Computed values

## Ca1 F6 K2 Pb1 (P2_1/c)
r2SCAN meta-GGA results
calculated least direct gap with spin-orbit coupling: 4.93 eV

## ordered MgTe0.25Se0.75 (R3m)
HSE06 hybrid DFT results
calculated least direct gap: 2.46 eV
calculated band gap with spin-orbit coupling: 2.17 eV
calculated least direct gap with spin-orbit coupling: 2.17 eV